First-principles data

At the DFT (r2SCAN) level, Rh2CuAl in #225 shows a cell volume V (Z = 4) of 207.3 Å³.
At the DFT (r2SCAN) level, Ta5VFe4 in #123 shows a cell volume V of 146.4 Å³ and a number of atoms in the cell of 10.
According to HISS, Ti4CdAg in Pmmn has a cell volume V (Z = 2) of 212.3 Å³.
According to DFT (r2SCAN), GaAl2N3 in #129 has a cell volume V (Z = 2) of 103.6 Å³ and a volume per atom of 8.634 Å³.
According to HSEsol, yellow-phase caesium lead iodide has a cell volume V (Z = 4) of 881.2 Å³ and a volume per atom of 44.06 Å³.
According to Stillinger-Weber (force field), Zn2SeS in P-4m2 has a cell volume V of 85.91 Å³ and a number of formula units Z of 1.
At the DFT-PBE level, HfW2Ta3N6 in #25 shows a cell volume V (12 atoms) of 129.0 Å³.
At the DFT (r2SCAN) level, Cr8Rh in #139 shows a cell volume V (18 atoms) of 237.6 Å³.
At the DFT (r2SCAN) level, CaRh6As4 in #187 shows a cell volume V (Z = 1) of 170.7 Å³.
At the DFT-PBEsol level, FePtPd6 in #123 shows a cell volume V (Z = 1) of 114.4 Å³ and a volume per atom of 14.31 Å³.
According to DFT-PBE, Zr in Fm-3m has a cell volume V (4 atoms) of 92.79 Å³.
According to DFT (r2SCAN), molybdenum(IV) selenide in #58 has a cell volume V (6 atoms) of 116.3 Å³ and a volume per atom of 19.39 Å³.
At the r2SCANh level, MoTeO6 in #14 shows a cell volume V (32 atoms) of 383.0 Å³.
At the DFT-PBEsol level, BaGeAs2 in #122 shows a cell volume V of 442.8 Å³, a number of formula units Z of 4 and a volume per atom of 27.68 Å³.
According to DFT (r2SCAN), SrMg2In2 in #139 has a cell volume V of 281.2 Å³ and a number of formula units Z of 2.
At the hybrid DFT (HSE06) level, beryllium selenide in #136 shows a cell volume V of 143.0 Å³ and a number of formula units Z of 4.
According to r2SCAN+D3(BJ), TiW2C2 in #71 has a cell volume V (Z = 2) of 115.9 Å³ and a volume per atom of 11.59 Å³.
At the DFT-PBE level, Pb3SiO5 in #4 shows a cell volume V of 313.4 Å³ and a number of formula units Z of 2.
According to SevenNet-l3i5 (machine-learned potential), diamond-cubic germanium has a cell volume V of 190.1 Å³ and a number of atoms in the cell of 8.
At the vdW-DF-cx level, C16 Zr2Ni in #140 shows a cell volume V (12 atoms) of 213.8 Å³.
At the DFT-PBE level, Sn2GeSi5 in #8 shows a cell volume V of 388.8 Å³ and a number of formula units Z of 2.
According to DFT (r2SCAN), WP2 in Cmc21 has a cell volume V of 177.2 Å³, a number of formula units Z of 4 and a volume per atom of 14.77 Å³.
According to DFT-PBEsol, YGeTe in P4/nmm has a cell volume V (6 atoms) of 145.5 Å³.
According to DFT (r2SCAN), chalcopyrite zinc silicon nitride has a cell volume V of 163.7 Å³ and a number of atoms in the cell of 16.